r2SCAN run on CaCu11Ni (space group C2/m) finished: imaginary dielectric function ε2 (interband only) at 0.5 eV = 94, imaginary dielectric function ε2 (interband only) at 0.75 eV = 56, imaginary dielectric function ε2 (interband only) at 1 eV = 39, imaginary dielectric function ε2 (interband only) at 1.25 eV = 25, imaginary dielectric function ε2 (interband only) at 1.5 eV = 18, imaginary dielectric function ε2 (interband only) at 2 eV = 13
r2SCAN+U run on LiFeF4 (space group C2/c) finished: formation energy from the elements = -2.81 eV/atom
r2SCAN run on Ca2ZrTiSi2O10 (space group P-1), at 300 K finished: frequency below which phonons contribute 50% of κL = 92 cm-1, frequency below which phonons contribute 90% of κL = 491 cm-1
HSE06 run on Cl6KNaPd (space group P312) finished: computed direct gap Eg^dir = 2.87 eV, computed Eg (with SOC) = 2.78 eV
r2SCAN run on CoLaY (space group Immm), uniaxial [100] strain of +1.6%, laterally clamped finished: lowest zone-center optical phonon frequency (negative if imaginary) = 50.94 cm-1
r2SCAN run on Ag2AuK2 (space group Immm) finished: abs. cross section per particle volume (small sphere in water, 400–700 nm) = 32 μm²/μm³, abs. cross section per particle volume (small sphere in water, 700–1350 nm) = 11 μm²/μm³
MACE-MPA-0 (machine-learned potential) run on Sc2NiCu2 (space group I4/mmm) (remark: without LO-TO splitting) finished: highest-frequency Γ mode without LO–TO splitting = 206 cm-1
r2SCAN run on Ag4Ba3Mg2Zn2 (space group P-3m1) finished: imaginary dielectric function ε2 (interband only) at 0.5 eV = 75, imaginary dielectric function ε2 (interband only) at 0.75 eV = 38, imaginary dielectric function ε2 (interband only) at 1 eV = 32, imaginary dielectric function ε2 (interband only) at 1.25 eV = 25, imaginary dielectric function ε2 (interband only) at 1.5 eV = 20, imaginary dielectric function ε2 (interband only) at 2 eV = 11
r2SCAN+rVV10 run on Cl6NaSnY (space group P-31c) finished: computed direct gap Eg^dir = 3.78 eV, computed Eg (with SOC) = 3.43 eV
r2SCAN+U run on Ni2Ge3O8 (space group C2/m) finished: formation energy from the elements = -1.66 eV/atom
r2SCAN+rVV10 run on AuO3Se (space group P-1), T = 300 K finished: median vg of heat-carrying phonons along the κ_max direction = 1.4 km/s, τ_median of heat carriers along the axis of largest κ = 7.7 ps
r2SCAN+rVV10 run on GeSb6Te10 (space group R-3m) finished: mean atomic volume = 32.0 Å³ per atom